Calculations on MnCoPtNi (Pmmm) (+1.5% biaxial strain in the (001) plane, other dimensions held) with hybrid DFT (HSE06) yield a wavenumber of the lowest-lying optical phonon at the Brillouin zone centre (negative if imaginary) of 138.1 cm^-1.